Simulation summary

1. orthorhombic Na2PtO2 (001)/cubic PbTe (100) stack: r2SCAN+rVV10 work of separation 0.70 J/m², shortest distance across 2.78 Å, interface dipole -1.66 eV
2. Co (0001) bonded to Sc2O3 (110): r2SCAN+rVV10 (remark: this method failed a lab check: a work of adhesion's change between two substrates) work of separation 1.30 J/m², work of adhesion (at most twice the metal's surface energy) 1.30 J/m², contact angle 119 degrees
3. Fm-3m KI(100) on I4/mmm Sr4P2O(001), fit 2: r2SCAN+rVV10 work of separation 0.253 J/m², shortest distance across 3.53 Å, interface dipole -0.257 eV
4. F-43m ErAuSn(100) on Fd-3m Ge(100), fit 2: r2SCAN+rVV10 work of separation 1.70 J/m², shortest distance across 2.54 Å, interface dipole -0.695 eV
5. tetragonal TaTe4 (110)/cubic Fe4N (110) stack: r2SCAN+rVV10 work of separation 2.22 J/m², shortest distance across 2.62 Å, contact potential -0.02 eV
6. bcc V (110)/α-V2C (110) stack: r2SCAN+rVV10 work of separation 4.99 J/m², shortest distance across 2.06 Å, contact potential 1.81 eV
7. hexagonal ZnO (10-10)/cubic BeS (110) stack: r2SCAN+rVV10 work of separation 0.970 J/m², shortest distance across 1.53 Å, interface dipole -0.515 eV
8. Pt (001) bonded to BiOCl (001): r2SCAN+rVV10 (remark: this method failed a lab check: a work of adhesion's change between two substrates) work of separation 0.55 J/m², work of adhesion (at most twice the metal's surface energy) 0.55 J/m², contact angle 141 degrees